r²SCAN gives orthorhombic Na<sub>2</sub>SiS<sub>3</sub> [Cmc2<sub>1</sub>] a shear modulus of 13 GPa and a Young's modulus of 34 GPa. r²SCAN+SOC gives holes in 6H-SiC [P63mc] a highest power factor over relaxation time (300 K) of 12 ×10¹⁰ W/(m K² s). RPBE predicts that the (031) face of orthorhombic Pd<sub>3</sub>Sn<sub>2</sub>Ge [Pnma] has an adsorption energy of C by RPBE of 4.10 eV, an adsorption energy of CH3 by RPBE of 0.58 eV and an adsorption energy of C less that of CH3 by RPBE of 3.52 eV. rev-vdW-DF2 predicts that Tl2O [R-3m] has a computed smallest direct gap of 0.533 eV.